Computed values

We ran r2SCAN+rVV10 on gadolinium ditelluride (space group P4/nmm) and found that its log moment slope with log volume is 0.02 and its hydrostatic bulk modulus is 63.5 GPa.

We ran DFT (r2SCAN) on La2CoPd3As4 (space group P-4m2) and found that its log moment slope with log volume is 0.64 and its hydrostatic bulk modulus is 112 GPa.

When Ti3Ni2RhGa3 (space group P-62m) is calculated with DFT (r2SCAN), the log moment slope with log volume is -0.91 and the hydrostatic bulk modulus is 163 GPa.

When ZrMo2Mn9 (space group Cm) is calculated with DFT (r2SCAN), the log moment slope with log volume is 1.77 and the hydrostatic bulk modulus is 95.1 GPa.

We ran DFT (r2SCAN) on DyZn (space group Pm-3m) (remark: 4f moments left out) and found that its log moment slope with log volume is -20.2 and its hydrostatic bulk modulus is 65.0 GPa.

When Zr3V3C (space group Fd-3m) is calculated with DFT (r2SCAN), the log moment slope with log volume is 5.94 and the hydrostatic bulk modulus is 123 GPa.

When Ta3Co3C (space group Fd-3m) is calculated with DFT (r2SCAN), the log moment slope with log volume is 2.44 and the hydrostatic bulk modulus is 209 GPa.

We ran r2SCAN+rVV10 on CsCeSiS4 (space group Pnma) and found that its log moment slope with log volume is 0.05 and its hydrostatic bulk modulus is 25.4 GPa.